Simulation summary

- tetragonal KNaSmTaO5 [P4/nmm], K-site vacancy: r²SCAN with HSE06 band edges (remark: further charges may be stable; 4f levels left out) (0/-) charge transition level above the VBM 1.14 eV, (0/-) charge transition level below the CBM 3.94 eV
- tetragonal ZnAl2Te4 [I-4], Zn-site vanadium: HSE (+/0) charge transition level above the VBM 0.58 eV, (+/0) charge transition level below the CBM 1.86 eV, (0/-) charge transition level above the VBM 2.20 eV, (0/-) charge transition level below the CBM 0.24 eV
- Cu2CdSiSeS3 [Cm], F on S's site, site 4b at 0.36 0.28 0.23: r²SCAN with HSE06 band edges (remark: further charges may be stable) (+/-) charge transition level above the VBM 1.84 eV, (+/-) charge transition level below the CBM 0.25 eV
- monoclinic PdGeS3 [C2/m], Pd-site vacancy: r²SCAN+rVV10 with HSE06 band edges (2+/+) charge transition level above the VBM 0.02 eV, (2+/+) charge transition level below the CBM 2.21 eV, (+/0) charge transition level above the VBM 0.44 eV, (+/0) charge transition level below the CBM 1.79 eV, (0/-) charge transition level above the VBM 0.81 eV, (0/-) charge transition level below the CBM 1.41 eV
- orthorhombic ordered Hg0.25Cd0.75Se [Pmn21], antisite Se on the Hg sublattice: r²SCAN+rVV10 with HSE06 band edges (2+/+) charge transition level above the VBM 0.11 eV, (2+/+) charge transition level below the CBM 1.02 eV, (+/0) charge transition level above the VBM 0.31 eV, (+/0) charge transition level below the CBM 0.83 eV
- orthorhombic Mo2O4(P2O7) [Pnma], Mo-site Ta, multiplicity 4, Wyckoff letter c, fractional position 0.25, 0.25, 0.48: r²SCAN with HSE06 band edges (remark: further charges may be stable) (2+/0) charge transition level above the VBM 1.76 eV, (2+/0) charge transition level below the CBM 2.46 eV, (0/-) charge transition level above the VBM 1.85 eV, (0/-) charge transition level below the CBM 2.37 eV
- BaMgTe2O7 [Ama2], Te vacancy, site 4b at 0.25 0.43 0.26: r²SCAN with HSE06 band edges (remark: further charges may be stable) (3+/2+) charge transition level above the VBM 0.50 eV, (3+/2+) charge transition level below the CBM 3.31 eV, (2+/+) charge transition level above the VBM 0.59 eV, (2+/+) charge transition level below the CBM 3.22 eV, (+/0) charge transition level above the VBM 1.67 eV, (+/0) charge transition level below the CBM 2.15 eV
- monoclinic ZrO2 [P21/c], Zr-site Sr adjacent to Zr-site Si: PBE0 (remark: the host may rearrange around Si_Zr–Sr_Zr(0); a level of Si_Zr–Sr_Zr may be missing) (0/2-) charge transition level above the VBM 1.98 eV